Simulation summary

r2SCAN+U predicts that Ba5Cr3O12F in P6_3 has a basal-plane hole effective mass of 28 m₀. r2SCAN+rVV10 gives KTlBr4 in Pnna a hole eff. mass (c direction) of 2.8 m₀, an effective hole mass parallel to b of 2.9 m₀ and an a-axis hole mass m_h,a of 6.9 m₀. r2SCAN+rVV10 predicts that Ag2PbAuCl6 in P-1 has a hole mass 15° off [10−1] of 3.3 m₀, a hole effective mass m_h* at 11° from the b* axis of 7.8 m₀ and a hole mass 9° off [101] of 17 m₀. r2SCAN predicts that ScTiTaO6 in P4_2nm has a basal-plane hole effective mass of 1.9 m₀ and a hole eff. mass (c direction) of 2.5 m₀. r2SCAN gives RbAcNb2O7 in P4/mmm a basal-plane hole effective mass of 1.5 m₀. r2SCAN+U predicts that Sr3Ni2O5 in Immm has an effective hole mass parallel to b of 1.0 m₀ and an a-axis hole mass m_h,a of 5.1 m₀. r2SCAN+rVV10 predicts that C4H6S3 in P2_1/c has an effective mass of holes at 9° to the ab-plane normal of 6.1 m₀, an effective hole mass parallel to b of 6.7 m₀ and a hole band mass in a direction inclined at 9° to [100] of 16 m₀. r2SCAN+rVV10 predicts that KTmCdBr6 in P-31c has a basal-plane hole effective mass of 4.2 m₀ and a hole eff. mass (c direction) of 11 m₀. r2SCAN+U predicts that CoPtSbO6 in P4_2nm has a basal-plane hole effective mass of 3.1 m₀. r2SCAN gives BaPdO2 in Cmcm a hole eff. mass (c direction) of 1.5 m₀, an a-axis hole mass m_h,a of 3.6 m₀ and an effective hole mass parallel to b of 9.1 m₀. r2SCAN+rVV10 gives C15H17N5O2 in P-1 an effective mass of holes at 16° to the b-axis of 3.5 m₀ and a hole band mass in a direction inclined at 13° to [100] of 24 m₀. r2SCAN+rVV10 gives Li4Y3PuTe8 in R-3m a basal-plane hole effective mass of 0.37 m₀ and a hole eff. mass (c direction) of 1.5 m₀. r2SCAN+rVV10 gives Rb2TbErSe4 in P2/m an a-axis hole mass m_h,a of 0.50 m₀, an effective hole mass parallel to b of 0.50 m₀ and a hole effective mass perpendicular to the ab plane of 3.4 m₀. r2SCAN+rVV10 predicts that Rb2NaNpCl6 in P2_1/c has an effective hole mass parallel to b of 40 m₀. r2SCAN+rVV10 predicts that BePo in P63mc has a basal-plane hole effective mass of 0.45 m₀ and a hole eff. mass (c direction) of 0.76 m₀. r2SCAN+U predicts that LiPb2NiO6 in P1 has a hole mass 21° off [1−10] of 1.2 m₀, a hole mass 20° off [011] of 3.5 m₀ and a hole mass 3° off [11−1] of 8.9 m₀. r2SCAN+U+rVV10 gives CrBrCl2 in C2/m a hole mass 5° off [10−1] of 2.7 m₀, an effective hole mass parallel to b of 3.1 m₀ and a hole mass 4° off [101] of 3.6 m₀. r2SCAN+rVV10 predicts that Cs3Rb(TeO3)2 in P-3m1 has a basal-plane hole effective mass of 12 m₀ and a hole eff. mass (c direction) of 2.1 m₀. r2SCAN gives Cs2Pb3 in C2/c a hole eff. mass (c direction) of 0.044 m₀, an effective hole mass parallel to b of 1.5 m₀ and a m_h* (⊥ bc plane) of 3.4 m₀. r2SCAN+U predicts that MnSeO4 in Pmn2_1 has an a-axis hole mass m_h,a of 4.9 m₀, a hole eff. mass (c direction) of 12 m₀ and an effective hole mass parallel to b of 32 m₀. r2SCAN+rVV10 gives Tl3TbEr2Te6 in C2/m a hole effective mass perpendicular to the ab plane of 0.15 m₀, an a-axis hole mass m_h,a of 0.27 m₀ and an effective hole mass parallel to b of 0.27 m₀. r2SCAN+rVV10 predicts that Fr3NaBr4 in Cmmm has an effective hole mass parallel to b of 0.79 m₀, a hole eff. mass (c direction) of 4.8 m₀ and an a-axis hole mass m_h,a of 5.1 m₀. r2SCAN+rVV10 predicts that Cs2MgZn2S4 in C2/m has a hole mass 21° off [10−1] of 0.64 m₀, a hole mass 16° off [101] of 2.3 m₀ and an effective hole mass parallel to b of 3.7 m₀. r2SCAN+rVV10 predicts that Ba4OS3 in Pmm2 has a hole eff. mass (c direction) of 0.69 m₀, an a-axis hole mass m_h,a of 1.3 m₀ and an effective hole mass parallel to b of 3.3 m₀. r2SCAN gives MgAl2O4 in P3m1 a basal-plane hole effective mass of 4.7 m₀. r2SCAN+rVV10 predicts that C8H15ClN2O in P-1 has a hole mass 8° off [1−10] of 2.0 m₀ and a hole mass 9° off [110] of 12 m₀. r2SCAN+U predicts that BaMn2TiSi2O10 in P2_1/m has an effective hole mass parallel to b of 2.2 m₀ and an a-axis hole mass m_h,a of 14 m₀. r2SCAN+U predicts that La2CuFeO6 in R-3 has a basal-plane hole effective mass of 0.55 m₀ and a hole eff. mass (c direction) of 0.67 m₀. r2SCAN+rVV10 gives FrSeH in I4/m a basal-plane hole effective mass of 2.7 m₀ and a hole eff. mass (c direction) of 0.76 m₀. r2SCAN+rVV10 predicts that C10H8O6Pb in C2/c has a hole mass 7° off [101] of 4.6 m₀, a hole mass 6° off [10−1] of 7.4 m₀ and an effective hole mass parallel to b of 30 m₀. r2SCAN+rVV10 predicts that (NH4)2Cd3(SO4)3(OH)2·2H2O in Cmc21 has a hole eff. mass (c direction) of 7.5 m₀, an effective hole mass parallel to b of 20 m₀ and an a-axis hole mass m_h,a of 24 m₀. r2SCAN predicts that Li2HfO3 in C2/c has a hole band mass in a direction inclined at 18° to [100] of 1.3 m₀, an effective mass of holes at 18° to the ab-plane normal of 2.7 m₀ and an effective hole mass parallel to b of 3.5 m₀.